{"compound": "CrSiTe₃ (chromium silicon tritelluride)", "space_group": "R-3, rhombohedral", "method": "HSE", "theoretical layer band gap [eV]": 1.09}
{"compound": "PdSe₈Cl₂", "space_group": "Pbca, orthorhombic", "method": "r2SCAN+rVV10", "theoretical layer band gap [eV]": 1.69, "theoretical layer least direct gap [eV]": 1.71}